Computed values

Within PET-OMat-S+D3(BJ) (machine-learned potential), Sb2Te3 in Pnma, No. 62 is found to have a cell volume V of 636.0 Å³ and a number of formula units Z of 4. SnZrHfO5 in P21/c, No. 14 was studied in r²SCAN+rVV10, where its unit cell volume (Z = 4) equals 416.0 Å³. V8Ni8Sr2Ba2O31F in P1, No. 1 was studied in r²SCAN+U, where its unit cell volume equals 629.7 Å³, its number of formula units Z equals 1 and its volume per atom equals 12.11 Å³. Within DFT (r2SCAN), NbW3 in Pm-3m is found to have a cell volume (Z = 1) of 67.15 Å³ and a volume per atom of 16.79 Å³. Zr2N2Po in P21/m, No. 11 was studied in DFT (r2SCAN), where its unit cell volume equals 191.0 Å³, its number of atoms in the cell equals 10 and its volume per atom equals 19.10 Å³. Ti2PbSrO6 in Imm2, No. 44 was studied in DFT-PBE, where its cell volume V (20 atoms) equals 252.9 Å³. Within r²SCAN0, BaBPO5 in P3221, No. 154 is found to have a unit cell volume of 304.3 Å³, a number of formula units Z of 3 and a volume per atom of 12.68 Å³. Within MACE-MPA-0 (machine-learned potential), ZrHfSr2O6 in I4/m, No. 87 is found to have a volume of the unit cell of 283.6 Å³ and a number of formula units Z of 2. Within hybrid DFT (HSE06), Nb7Ti4Zr7TlRb4O42 in P1, No. 1 is found to have a conventional cell volume (Z = 1) of 1082 Å³. Within HSEsol, GaInLi2Te4 in I-4, No. 82 is found to have a conventional cell volume of 489.0 Å³ and a number of formula units Z of 2. Within DFT-PBEsol, W6Mo in C2/m is found to have a cell volume of 219.1 Å³ and a number of atoms in the cell of 14. Within optB88-vdW, HgTlS2 in I222, No. 23 is found to have a conventional cell volume of 449.8 Å³, a number of formula units Z of 4 and a volume per atom of 28.11 Å³.